First-principles data

ScZrP2 [P4/mmm] by PET-OMAD-S (machine-learned potential) -> unit cell volume (Z = 1) 71.62 Å³
ScIr4B [P6/mmm] by r2SCAN -> unit cell volume (12 atoms) 178.4 Å³, volume per atom 14.87 Å³
Zn5S3SeTe [Imm2] by PBE -> unit cell volume 451.5 Å³, number of atoms in the cell 20
CsAuSe2 [P4/mbm] by r2SCAN -> cell volume 263.1 Å³, number of atoms in the cell 8
Li2SiSe3 [Imm2] by SevenNet-l3i5 (machine-learned potential) -> unit cell volume 281.2 Å³, number of formula units Z 2, volume per atom 23.44 Å³
KSbSe2 [P-1] by r2SCAN -> cell volume V (Z = 4) 506.2 Å³
ReCl3 [R-3m] by r²SCAN+rVV10 -> volume of the unit cell (hexagonal axes, Z = 18) 1835 Å³
Pt3TlAs [P4/nmm] by r²SCAN+rVV10 -> cell volume V (10 atoms) 183.1 Å³
CH8AsN3O4 [P21/c] by PET-MAD-S 1.6+D3(BJ) (machine-learned potential) -> unit cell volume 621.1 Å³, number of atoms in the cell 68
BaPbZr2O6 [Amm2] by SevenNet-0 (machine-learned potential) -> unit cell volume (Z = 2) 306.8 Å³
Gd3MgHO5 [Cmc21] by r2SCAN -> volume of the conventional unit cell (Z = 4) 569.6 Å³, volume per atom 14.24 Å³
AsI3 [P-1] by r²SCAN+D4 -> volume of the unit cell 630.1 Å³, number of atoms in the cell 16
Mn3Ir2PdNi6 [Pmm2] by PET-OMat-S (machine-learned potential) -> conventional cell volume 147.8 Å³, number of atoms in the cell 12
CrTiCN [P4/mmm] by MACE-MPA-0 (machine-learned potential) -> conventional cell volume (Z = 1) 35.17 Å³, volume per atom 8.793 Å³
NaIBr6 [R-3] by r2SCAN -> cell volume V (hexagonal axes) 798.4 Å³, number of atoms in the cell 24, volume per atom 33.26 Å³
Ga2Al4N3As3 [Cm] by PBEsol -> unit-cell volume (Z = 2) 382.8 Å³, volume per atom 15.95 Å³